compound & method & result \\
\hline
CdSiAs$_2$(110)/La$_2$O$_2$S(01$\bar{1}$1) junction & r2SCAN+rVV10 & work per unit area to separate the interface into two free surfaces 0.55 J/m^2; smallest cross-interface atomic separation 1.66 Å; dipole potential step across the interface 1.28 eV \\
R-3m Ba2NF(0001) on P63/mmc MoTe2(0001) & r2SCAN+rVV10 & work per unit area to separate the interface into two free surfaces 0.400 J/m^2; smallest cross-interface atomic separation 3.02 Å \\